Computed values

Li4HCl2Br (P2/m) | GGA-PBEsol | unit cell volume (Z = 1) 127.3 Å³
Mg3Mn2HgS6 (P3m1) | HSE (remark: not the ground state) | cell volume V 278.9 Å³ | number of formula units Z 1